Simulation summary

| formula | symmetry | method | remark | result |
|---|---|---|---|---|
| Mg2HgSn | Fm-3m | LDA | - | modulus of rigidity (Hill average) 19.70 GPa; VRH-averaged elastic modulus E 52.72 GPa; elastic stiffness constant C11 86.50 GPa; elastic stiffness constant C12 38.22 GPa; elastic stiffness constant C44 17.19 GPa; isotropic Poisson ratio (VRH) 0.338 |
| CaFe2HfO6 | R3 | MACE-MPA-0 (machine-learned potential) | not the ground state | modulus of rigidity (Hill average) 58.76 GPa; VRH-averaged elastic modulus E 154.4 GPa; elastic stiffness constant C11 251.1 GPa; elastic stiffness constant C12 123.7 GPa; elastic stiffness constant C13 85.41 GPa; elastic stiffness constant C33 182.2 GPa |
| Be2Mg5S4Se3 | R3m, rhombohedral | PET-MAD-S 1.6+D3(BJ) (machine-learned potential) | - | modulus of rigidity (Hill average) 21.65 GPa; VRH-averaged elastic modulus E 57.92 GPa; elastic stiffness constant C11 88.20 GPa; elastic stiffness constant C12 44.23 GPa; elastic stiffness constant C13 37.80 GPa; elastic stiffness constant C33 122.4 GPa |
| ZnCd5S2Te4 | P3m1 | PET-MAD-S 1.6 (machine-learned potential) | - | modulus of rigidity (Hill average) 15.96 GPa; VRH-averaged elastic modulus E 42.80 GPa; elastic stiffness constant C11 66.79 GPa; elastic stiffness constant C12 33.47 GPa; elastic stiffness constant C13 30.78 GPa; elastic stiffness constant C33 79.47 GPa |
| monoclinic wolframite scandium orthoniobate | - | PBEsol | - | modulus of rigidity (Hill average) 65.39 GPa; VRH-averaged elastic modulus E 174.4 GPa; isotropic Poisson ratio (VRH) 0.333; polycrystalline P-wave velocity 7.349 km/s; polycrystalline transverse sound velocity 3.674 km/s |
| Cu3SbS4 | P-43m, cubic | PET-OMAD-S (machine-learned potential) | - | modulus of rigidity (Hill average) 21.16 GPa; VRH-averaged elastic modulus E 58.12 GPa; elastic stiffness constant C11 93.36 GPa; elastic stiffness constant C12 68.18 GPa; elastic stiffness constant C44 29.96 GPa; isotropic Poisson ratio (VRH) 0.373 |
| Gd3O2F4 | I4/mmm, tetragonal | SevenNet-0 (machine-learned potential) | - | modulus of rigidity (Hill average) 43.91 GPa; VRH-averaged elastic modulus E 112.6 GPa; elastic stiffness constant C11 133.1 GPa; elastic stiffness constant C12 50.65 GPa; elastic stiffness constant C13 57.08 GPa; elastic stiffness constant C33 188.8 GPa |
| YBiO4 | P2/c | MACE-MPA-0 (machine-learned potential) | - | modulus of rigidity (Hill average) 49.94 GPa; VRH-averaged elastic modulus E 131.2 GPa; isotropic Poisson ratio (VRH) 0.314; polycrystalline P-wave velocity 5.049 km/s; polycrystalline transverse sound velocity 2.629 km/s; Debye characteristic temperature from elastic data 364.6 K |
| Ba2SrHgO4 | P2/m | PBEsol | - | modulus of rigidity (Hill average) 29.82 GPa; VRH-averaged elastic modulus E 76.88 GPa; isotropic Poisson ratio (VRH) 0.289; polycrystalline P-wave velocity 3.809 km/s; polycrystalline transverse sound velocity 2.075 km/s |
| Ba3CaSe4 | Cmmm | PET-OMAD-S (machine-learned potential) | - | modulus of rigidity (Hill average) 23.16 GPa; VRH-averaged elastic modulus E 58.38 GPa; isotropic Poisson ratio (VRH) 0.260; polycrystalline P-wave velocity 3.837 km/s; polycrystalline transverse sound velocity 2.184 km/s; Debye characteristic temperature from elastic data 225.7 K |
| AuAsTe4 | C2/m, monoclinic | PET-OMat-S (machine-learned potential) | - | modulus of rigidity (Hill average) 20.66 GPa; VRH-averaged elastic modulus E 47.74 GPa; isotropic Poisson ratio (VRH) 0.155; polycrystalline P-wave velocity 2.551 km/s; polycrystalline transverse sound velocity 1.630 km/s; Debye characteristic temperature from elastic data 175.9 K |
| MgBeZn2S4 | R3m | PET-OMAD-S (machine-learned potential) | - | modulus of rigidity (Hill average) 31.11 GPa; VRH-averaged elastic modulus E 81.67 GPa; elastic stiffness constant C11 118.8 GPa; elastic stiffness constant C12 50.21 GPa; elastic stiffness constant C13 42.89 GPa; elastic stiffness constant C33 145.3 GPa |